Simulation summary

## LiOs2O2Br4 [Cm]
optB86b-vdW results
unit cell volume: 357.8 Å³
number of atoms in the cell: 18

## Y2TaNbO8 [Pnc2]
GGA-PBEsol results
unit cell volume: 303.5 Å³
number of formula units Z: 2

## CdMg3S4 [Amm2]
GGA-PBEsol results
unit cell volume: 386.0 Å³
number of formula units Z: 2
volume per atom: 24.12 Å³

## AlB3N4 [Imm2]
PBE+D3(BJ) results
unit cell volume (Z = 2): 157.7 Å³